Computed values

crystal  space group  system  theory  remark  result
Sr2BaAs4  Fdd2  holes  r2SCAN+SOC  The undoped crystal's own electrons and holes change the coefficient by 10 μV/K or more up to 10¹⁸ per cm³ at 600 K and up to 10¹⁹ at 900 K, and the second set's often at heavier doping and lower temperature too. Those values, of which some even have their sign reversed, hang on the gap, and on giving electrons and holes the same relaxation time. r2SCAN usually makes a gap too narrow. HSE06 gives these bands a gap of 1.11 eV  thermopower at 900 K for a doping level of 1e+18 cm⁻³ -249 μV K⁻¹; thermopower at 900 K for a doping level of 1e+19 cm⁻³ 381 μV K⁻¹; thermopower at 900 K for a doping level of 1e+20 cm⁻³ 364 μV K⁻¹; thermopower at 900 K for a doping level of 1e+21 cm⁻³ 171 μV K⁻¹
Ba4Ti3O10  I4/mmm  holes  HSE06+SOC  -  thermopower at 900 K for a doping level of 1e+18 cm⁻³ 841 μV K⁻¹; thermopower at 900 K for a doping level of 1e+19 cm⁻³ 642 μV K⁻¹; thermopower at 900 K for a doping level of 1e+20 cm⁻³ 444 μV K⁻¹; thermopower at 900 K for a doping level of 1e+21 cm⁻³ 250 μV K⁻¹
Suzuki-type MgLi6Br8  Fm-3m  electrons as charge carriers  r2SCAN+SOC  -  thermopower at 900 K for a doping level of 1e+18 cm⁻³ -502 μV K⁻¹; thermopower at 900 K for a doping level of 1e+19 cm⁻³ -307 μV K⁻¹; thermopower at 900 K for a doping level of 1e+20 cm⁻³ -132 μV K⁻¹
Mg2AsN3  Cmc21  holes  r2SCAN+SOC  -  thermopower at 900 K for a doping level of 1e+18 cm⁻³ 800 μV K⁻¹; thermopower at 900 K for a doping level of 1e+19 cm⁻³ 601 μV K⁻¹; thermopower at 900 K for a doping level of 1e+20 cm⁻³ 404 μV K⁻¹; thermopower at 900 K for a doping level of 1e+21 cm⁻³ 214 μV K⁻¹